LDA predicts that ZnGeTe$_{2}$ (R3m) has a volume of the unit cell (hexagonal axes) of 328.1 Å³, a number of formula units Z of 3 and a volume per atom of 27.34 Å³.
r2SCAN predicts that AlScSi$_{2}$O$_{7}$ (C2) has a volume of the unit cell of 229.5 Å³ and a number of atoms in the cell of 22.
r2SCAN+SOC gives A15 RhNb$_{3}$ a volume of the unit cell of 136.4 Å³, a number of atoms in the cell of 8 and a volume per atom of 17.05 Å³.
PBE gives HfBa$_{3}$O$_{5}$ (I4/mcm) a volume of the unit cell of 697.6 Å³, a number of atoms in the cell of 36 and a volume per atom of 19.38 Å³.